Computed values

formula & symmetry & functional & atomic volume [A^3/atom] \\
\hline
orthorhombic In$_5$Ni & Pmma & DFT (r2SCAN) & 22.2 \\
tetragonal Zn$_2$HfSc$_3$ & P4/mmm & DFT (r2SCAN) & 20.1 \\